Simulation summary

compound	symmetry	functional	result
wurtzite lithium fluoride	-	DFT-r2SCAN	maximum thickness-mode coupling k_t² for longitudinal bulk acoustic waves 24.8 %; d<sub>33</sub>,max 30.9 pC/N; maximum longitudinal piezoelectric stress coefficient 0.98 C m⁻²; largest transverse piezoelectric stress coefficient e<sub>31</sub>,f of a film clamped in plane 1.04 C m⁻²; g<sub>33</sub>,max 376.0 mV m/N; max. harvester FoM e<sub>31</sub>,f²/ε 19.6 GPa
NaAlSiS4	I-4	DFT-r2SCAN	maximum thickness-mode coupling k_t² for longitudinal bulk acoustic waves 5.0 %; d<sub>33</sub>,max 18.1 pC/N; maximum longitudinal piezoelectric stress coefficient 0.43 C m⁻²; g<sub>33</sub>,max 228.0 mV m/N; d<sub>h</sub> 0.0 pC/N; maximum shear piezoelectric coefficient 78.7 pC/N
lithium metatitanate	Imm2, no. 44	DFT-r2SCAN	maximum thickness-mode coupling k_t² for longitudinal bulk acoustic waves 37.7 %; d<sub>33</sub>,max 29.5 pC/N; maximum longitudinal piezoelectric stress coefficient 5.10 C m⁻²; largest transverse piezoelectric stress coefficient e<sub>31</sub>,f of a film clamped in plane 2.11 C m⁻²; g<sub>33</sub>,max 80.4 mV m/N; max. harvester FoM e<sub>31</sub>,f²/ε 24.6 GPa
lanthanum borate	R3m, no. 160	DFT-r2SCAN	maximum thickness-mode coupling k_t² for longitudinal bulk acoustic waves 21.6 %; d<sub>33</sub>,max 18.1 pC/N; maximum longitudinal piezoelectric stress coefficient 1.84 C m⁻²; g<sub>33</sub>,max 122.4 mV m/N; d<sub>h</sub> 19.4 pC/N; maximum shear piezoelectric coefficient 32.7 pC/N
Ca<sub>2</sub>SbO<sub>3</sub>(OH)<sub>3</sub>	Pmn2<sub>1</sub>, no. 31	DFT-r2SCAN	maximum thickness-mode coupling k_t² for longitudinal bulk acoustic waves 10.6 %; d<sub>33</sub>,max 7.7 pC/N; maximum longitudinal piezoelectric stress coefficient 1.31 C m⁻²; largest transverse piezoelectric stress coefficient e<sub>31</sub>,f of a film clamped in plane 0.31 C m⁻²; g<sub>33</sub>,max 77.3 mV m/N; max. harvester FoM e<sub>31</sub>,f²/ε 1.1 GPa
Ra<sub>3</sub>Ga<sub>3</sub>NbSi<sub>2</sub>O<sub>14</sub>	P321, no. 150	DFT-r2SCAN	maximum thickness-mode coupling k_t² for longitudinal bulk acoustic waves 1.7 %; d<sub>33</sub>,max 6.6 pC/N; maximum longitudinal piezoelectric stress coefficient 0.52 C m⁻²; largest transverse piezoelectric stress coefficient e<sub>31</sub>,f of a film clamped in plane 0.77 C m⁻²; g<sub>33</sub>,max 58.5 mV m/N; max. harvester FoM e<sub>31</sub>,f²/ε 5.5 GPa
TlHClF	Ima2, no. 46	DFT-r2SCAN	maximum thickness-mode coupling k_t² for longitudinal bulk acoustic waves 16.7 %; maximum longitudinal piezoelectric stress coefficient 0.57 C m⁻²; d<sub>h</sub> 32.8 pC/N; algebraically smallest principal piezoelectric strain constant under a polar-axis field 3.9 pC/N